Computed values

formula; symmetry; case; functional; Eg of the adopted band structure in HSE06 with spin-orbit interaction [eV]
rhombohedral CdCl6Rb4; R-3c, no. 167; -; r2SCAN's bands fitted to HSE06's (with spin-orbit coupling); 5.38
Na3BP2; P21/c; -; r2SCAN's bands fitted to HSE06's (with spin-orbit coupling); 2.63
rhombohedral Ge2SbScTe6; R3, no. 146; temperature: 600, bands: hse06, carriers: electrons, doping: 19; r2SCAN's bands fitted to HSE06's (with spin-orbit coupling); 1.31